Simulation summary

| Crystal | Space group | Functional | Remark | Result |
|---|---|---|---|---|
| β1-Cu3Al | Fm-3m | PET-OMAD-S (machine-learned potential) | - | cell volume (Z = 4) 191.9 Å³ |
| Ag1 Co1 Pt4 Ru2 | P4/mmm, #123 | HISS | doubtful | volume of the conventional unit cell (Z = 1) 121.8 Å³ |